{"compound": "C15b YMgNi4", "method": "r2SCAN, with independent particles", "film's extinction coefficient k at 193 nm": 2.08, "film's refractive index n at 193 nm": 0.78}
{"compound": "MnFeCo2", "space_group": "P4/mmm", "method": "r2SCAN, with independent particles", "film's extinction coefficient k at 193 nm": 1.83, "film's refractive index n at 193 nm": 0.95}